DFT results

La3RhSn3 in C2/m
functional: r2SCAN
remark: metallic, and in good metals electrons carry most of the heat
Pugh ratio (K/G): 2.47
longitudinal sound velocity: 3.79 km/s
S-wave velocity V_S: 1.95 km/s
average acoustic velocity: 2.18 km/s
Debye temperature: 212 K
κ_ph,min: 0.46 W/mK